| formula | space group | theory | result |
|---|---|---|---|
| CoIrNiAl | Pmmm | GGA-PBEsol | volume of the unit cell 47.94 Å³; number of formula units Z 1 |
| Pt3CdGa2 | R3m | r²SCAN | conventional cell volume (hexagonal axes) 302.8 Å³; number of formula units Z 3 |
| fergusonite YNbO4 | C2/c | GGA-PBEsol | conventional cell volume 289.6 Å³; number of atoms in the cell 24 |
| Heusler Co<sub>2</sub>FeGe | Fm-3m | HSE | conventional cell volume 187.0 Å³; number of formula units Z 4 |
| SrHfGe2O7 | C2 | r²SCAN | volume of the conventional unit cell (22 atoms) 303.4 Å³ |
| Al<sub>2</sub>In<sub>6</sub>O | Fm-3m | r2SCAN+rVV10 | unit cell volume (36 atoms) 799.5 Å³ |
| RuInSr<sub>2</sub>O<sub>6</sub> | Fm-3m | r²SCAN | conventional cell volume 526.4 Å³; number of formula units Z 4 |
| In<sub>2</sub>PdNi<sub>5</sub> | I4/mmm | GGA-PBEsol | unit cell volume 209.4 Å³; number of atoms in the cell 16 |
| MgBa<sub>2</sub>S<sub>2</sub>F<sub>2</sub> | I-4m2 | r²SCAN | unit cell volume (14 atoms) 318.2 Å³; volume per atom 22.73 Å³ |
| Ni<sub>2</sub>Ti<sub>2</sub>HfSi<sub>3</sub> | Pm | GGA-PBEsol | cell volume 113.1 Å³; number of formula units Z 1 |
| ZrHfSiN<sub>4</sub> | I2<sub>1</sub>2<sub>1</sub>2<sub>1</sub> | MACE-MPA-0 (machine-learned potential) | unit cell volume (Z = 4) 354.1 Å³ |
| CsSb2F7 | C2/c | r²SCAN | unit-cell volume 732.4 Å³; number of formula units Z 4 |
| Mg<sub>5</sub>Y<sub>4</sub>Sr | P4/mmm | r²SCAN | conventional cell volume (Z = 1) 293.4 Å³; volume per atom 29.34 Å³ |
| Rh<sub>4</sub>MnHf<sub>5</sub> | P4/mmm | r2SCAN+rVV10 | unit-cell volume 166.7 Å³; number of atoms in the cell 10 |
| ThCr2Si2-type Rh<sub>2</sub>BaAs<sub>2</sub> | I4/mmm | r²SCAN | cell volume V 214.1 Å³; number of atoms in the cell 10; volume per atom 21.41 Å³ |
| BaH2 | Fm-3m | MACE-MPA-0+D3(BJ) (machine-learned potential) | unit cell volume 243.6 Å³; number of atoms in the cell 12; volume per atom 20.30 Å³ |